Computed values

cubic Si(100) covered by orthorhombic SrZrO$_{3}$(101) by r²SCAN+rVV10 -> shortest interatomic distance across the interface 1.69 Å, interface dipole Δ -1.94 eV
MnSi$_{4}$Te$_{2}$ [No. 164] by r²SCAN+rVV10 -> maximum local magnetic moment 4.22 μ_B, volume magnetization μ$_{0M}$ 0.00 T, abs((N_↑ − N_↓)/(N_↑ + N_↓)) at E$_{F}$ 0.00 %, ferromagnetic stabilization energy relative to the lowest competing magnetic order -15.5 meV per magnetic atom